BaAc$_2$MnS$_5$ (I4/mcm, No. 140) by r2SCAN with spin–orbit coupling -> magnetic anisotropy constant 0.17 MJ/m³, magnetic anisotropy energy 0.24 meV per magnetic atom
SrFePtO$_6$ (P312, No. 149) by r2SCAN with spin–orbit coupling -> magnetic anisotropy constant -8.68 MJ/m³, magnetic anisotropy energy -6.5 meV per magnetic atom
SrCo$_2$Si (P6$_3$/mmc, No. 194) by r2SCAN with spin–orbit coupling -> magnetic anisotropy constant -0.82 MJ/m³, magnetic anisotropy energy -0.20 meV per magnetic atom
V$_5$Ir$_4$Pd (P4/mmm, No. 123) by r2SCAN with spin–orbit coupling -> magnetic anisotropy constant 0.40 MJ/m³, magnetic anisotropy energy 0.17 meV per magnetic atom
SrFe$_2$O$_4$ (P2$_1$/c, No. 14) by r2SCAN with spin–orbit coupling -> magnetic anisotropy constant 0.071 MJ/m³, magnetic anisotropy energy 0.022 meV per magnetic atom
AgFe$_2$S$_3$ (P2$_1$/c, No. 14) by r2SCAN with spin–orbit coupling -> magnetic anisotropy constant 1.01 MJ/m³, magnetic anisotropy energy 0.39 meV per magnetic atom
Tl2MnPdBr6 (C2/m) by r2SCAN with spin–orbit coupling -> magnetic anisotropy constant 0.040 MJ/m³, magnetic anisotropy energy 0.071 meV per magnetic atom
MnAl$_2$TiO$_6$ (R3, No. 146) by r2SCAN with spin–orbit coupling -> magnetic anisotropy constant -0.11 MJ/m³, magnetic anisotropy energy -0.065 meV per magnetic atom
C26H22MnN12 (P-1) by r2SCAN with spin–orbit coupling -> magnetic anisotropy constant 0.0071 MJ/m³, magnetic anisotropy energy 0.027 meV per magnetic atom, spin magnetisation 0.09 T
Ni2RhPt (P4/mmm) by r2SCAN with spin–orbit coupling -> magnetic anisotropy constant 4.59 MJ/m³, magnetic anisotropy energy 0.49 meV per magnetic atom, magnetic anisotropy field 16 T, magnetic hardness parameter 3.42, bound on the energy product 98 kJ/m³, spin magnetisation 0.70 T
CuMnTe$_2$ (P$\bar{4}$m2, No. 115) by r2SCAN with spin–orbit coupling -> magnetic anisotropy constant -1.17 MJ/m³, magnetic anisotropy energy -0.80 meV per magnetic atom, spin magnetisation 0.43 T
C$_6$H$_{26}$As$_2$Mn$_3$N$_8$S$_6$ (P$\bar{1}$, No. 2) by r2SCAN with spin–orbit coupling -> magnetic anisotropy constant 0.016 MJ/m³, magnetic anisotropy energy 0.018 meV per magnetic atom, spin magnetisation 0.11 T
RhPd$_2$Pt$_6$ (C2/m, No. 12) by r2SCAN with spin–orbit coupling -> magnetic anisotropy constant 2.29 MJ/m³, magnetic anisotropy energy 1.9 meV per magnetic atom, magnetic anisotropy field 19 T, magnetic hardness parameter 5.51, bound on the energy product 19 kJ/m³, spin magnetisation 0.31 T
Rh$_3$Pd$_2$Pt$_4$ (C2/m, No. 12) by r2SCAN with spin–orbit coupling -> magnetic anisotropy constant 4.48 MJ/m³, magnetic anisotropy energy 1.2 meV per magnetic atom, magnetic anisotropy field 24 T, magnetic hardness parameter 4.97, bound on the energy product 45 kJ/m³, spin magnetisation 0.48 T
CaCo$_3$Rh$_3$As$_4$ (P$\bar{6}$m2, No. 187) by r2SCAN with spin–orbit coupling -> magnetic anisotropy constant 0.24 MJ/m³, magnetic anisotropy energy 0.079 meV per magnetic atom
Na3In3RhO8 (R-3m) by r2SCAN with spin–orbit coupling -> magnetic anisotropy constant -3.01 MJ/m³, magnetic anisotropy energy -3.6 meV per magnetic atom, spin magnetisation 0.06 T
ZrMnSb$_2$ (P$\bar{3}$m1, No. 164) by r2SCAN with spin–orbit coupling -> magnetic anisotropy constant -1.20 MJ/m³, magnetic anisotropy energy -0.70 meV per magnetic atom, spin magnetisation 0.53 T
CrCo2Ir (P4/mmm) by r2SCAN with spin–orbit coupling -> magnetic anisotropy constant 6.98 MJ/m³, magnetic anisotropy energy 0.71 meV per magnetic atom, spin magnetisation 0.18 T
Ni$_2$Rh$_3$Pt (C2/m, No. 12) by r2SCAN with spin–orbit coupling -> magnetic anisotropy constant 1.79 MJ/m³, magnetic anisotropy energy 0.18 meV per magnetic atom, magnetic anisotropy field 7.3 T, magnetic hardness parameter 2.44, bound on the energy product 76 kJ/m³, spin magnetisation 0.62 T
VAsTe (Immm, No. 71) by r2SCAN with spin–orbit coupling -> magnetic anisotropy constant 0.81 MJ/m³, magnetic anisotropy energy 0.30 meV per magnetic atom
NaLi$_2$CrF$_6$ (R3, No. 146) by r2SCAN with spin–orbit coupling -> magnetic anisotropy constant 0.0024 MJ/m³, magnetic anisotropy energy 0.0016 meV per magnetic atom, spin magnetisation 0.32 T
RbPbMnBr$_5$ (C2/c, No. 15) by r2SCAN with spin–orbit coupling -> magnetic anisotropy constant 0.025 MJ/m³, magnetic anisotropy energy 0.045 meV per magnetic atom
LiAc3Co2O9 (P-3m1) by r2SCAN with spin–orbit coupling -> magnetic anisotropy constant 0.034 MJ/m³, magnetic anisotropy energy 0.019 meV per magnetic atom
AgMn$_2$Se$_4$ (P2/m, No. 10) by r2SCAN with spin–orbit coupling -> magnetic anisotropy constant 0.42 MJ/m³, magnetic anisotropy energy 0.20 meV per magnetic atom, magnetic anisotropy field 2.0 T, magnetic hardness parameter 1.35, bound on the energy product 57 kJ/m³, spin magnetisation 0.53 T